Simulation summary

- paraguanajuatite (bismuth selenide): HSE06 + SOC thermopower S (undoped, a direction, 300 K) -102 μV/K, thermopower S (undoped, a direction, 600 K) -88 μV/K, thermopower S (undoped, c direction, 900 K) 162 μV/K
- Cs5H4Br (C2/m): r²SCAN + SOC hole-band spin splitting 0.00 meV, linear spin-splitting coefficient for holes 0.00 eV Å, magnitude of the conduction-band spin splitting 0.00 meV, conduction band spin splitting parameter αc 0.00 eV Å
- barium digermanate (BaGe2O5) (Cmce): r2SCAN meta-GGA directionally averaged linear thermal expansion coefficient αL at 100 K 6.1 ppm/°C, directionally averaged linear thermal expansion coefficient αL at 200 K 9.0 ppm/°C, directionally averaged linear thermal expansion coefficient αL at room temperature 10.5 ppm/°C, directionally averaged linear thermal expansion coefficient αL at 400 K 11.2 ppm/°C, directionally averaged linear thermal expansion coefficient αL at 500 K 11.6 ppm/°C, directionally averaged linear thermal expansion coefficient αL at 700 K 12.0 ppm/°C
- Sc4PtCu2Ag (R-3m): r2SCAN meta-GGA calculated energy band gap 0.00 eV
- Fe2Pd5Al (Pbam): r2SCAN meta-GGA largest magnetic moment from the spin density integrated over an atomic sphere 3.45 Bohr magnetons, min E(other magnetic orders) − min E(altermagnetic orders) -60 meV per magnetic atom
- In2TeS (P3m1), (10-13) surface: r²SCAN+rVV10 (remark: perhaps lowered by a distortion) γ_surf 0.23 J m-2
- strontium sulfate (SrSO4) (P21/c), at 300 K: r2SCAN meta-GGA frequency at 90% cumulative lattice thermal conductivity for 100 nm grains 165 cm-1
- BaSrMo2O8 (I-4m2): r2SCAN meta-GGA E(VB) − E(VB−1) 0.00 eV